Calculated properties

* orthorhombic PbFe2SnO6 (#31), (1 1 0)-oriented surface, film thickness 8.9 Å: rMS-RPBEl (remark: not the ground state) electronic density of states near the Fermi level (within about 0.2 eV) 0.315 states/eV per atom, spin polarization near E_F -78.55 %, largest on-site spin moment 3.784 μ_B